Computed values

Formula  Space group  Method  Lattice thermal conductivity κ_a at 300 K from r2SCAN BTE calculations [W/(m·K)]  κ_L along b at 300 K (r2SCAN, phonon BTE) [W/(m·K)]  c-axis lattice thermal conductivity at 300 K from the Boltzmann transport equation with r2SCAN [W/(m·K)]  r2SCAN BTE mean free path Λ_50 at 50% thermal conductivity accumulation at 300 K [nm]  Average lattice thermal conductivity κ_L at 300 K without isotope scattering (Boltzmann transport equation, r2SCAN) [W/(m·K)]  Relative weight of four-phonon processes in the scattering of heat-conducting phonons at 300 K (r2SCAN Boltzmann transport) [%]
Pr2O2Se  P-3m1, No. 164  DFT (r2SCAN)  14.80  14.80  10.17  48.6  13.54  5.4